Simulation summary

When a hexagonal Pd6SiTe2(10-10) slab in #189 is calculated with r²SCAN (remark: on (10−10), with the saddle 0.27 eV below the gas), the energy barrier for dissociating gaseous H2S on the surface (r²SCAN) is 0.00 eV.